Q: What does DFT-PBEsol give for AlAsIn₃Sb₃ [Cm, #8]?
A: The cell volume V is 502.5 Å³ and the number of formula units Z is 2.

Task: estimate the HSE12 result for Y2CuTe [R3m].
Answer: cell volume V (hexagonal axes, Z = 3) 322.2 Å³ and volume per atom 26.85 Å³

Task: estimate the DFT-r2SCAN result for FLiBe [I-42d, #122].
Answer: unit cell volume (Z = 4) 274.4 Å³

Task: estimate the MACE-MPA-0 (machine-learned potential) result for YAu2Cu3O6 [C2/m].
Answer: volume of the unit cell 367.9 Å³ and number of formula units Z 2

Q: What does DFT-r2SCAN give for As₄CoFe₃Li₄ [P-42m, #111]?
A: The cell volume V (12 atoms) is 184.6 Å³.

Q: What does DFT (LDA) give for NaInSe2 [P-3m1]?
A: The unit cell volume is 91.52 Å³ and the number of atoms in the cell is 4.

Task: estimate the DFT-r2SCAN result for CaRu₃Ta₂ [P4/mmm, #123].
Answer: unit cell volume 103.0 Å³ and number of atoms in the cell 6

Task: estimate the DFT-r2SCAN result for SrLaGaO4 [I4mm].
Answer: unit cell volume (14 atoms) 186.2 Å³

Task: estimate the DFT-r2SCAN result for InLu₂Ni₂ [P4/mbm, #127].
Answer: cell volume 186.1 Å³ and number of formula units Z 2

Q: What does PET-OMat-S (machine-learned potential) give for Ti3Pt3Sn2Si [P3m1]?
A: The unit cell volume (9 atoms) is 172.2 Å³ and the volume per atom is 19.13 Å³.

Q: What does SevenNet-l3i5 (machine-learned potential) give for ordered Ba₀.₅Sr₀.₅HfO₃ [Fm-3m, #225]?
A: The volume of the unit cell (40 atoms) is 581.1 Å³ and the volume per atom is 14.53 Å³.

Task: estimate the GFN1-xTB (tight binding) result for platinum disulfide [P-3m1, #164].
Answer: unit cell volume (3 atoms) 48.34 Å³